Calculated properties

Within MS-PBEl, Ge7Si5 in #6 is found to have a volume of the conventional unit cell (Z = 1) of 260.9 Å³ and a volume per atom of 21.74 Å³.
Within MACE-MPA-0 (machine-learned potential), manganic oxide in #206 is found to have a volume of the unit cell (Z = 16) of 895.2 Å³ and a volume per atom of 11.19 Å³.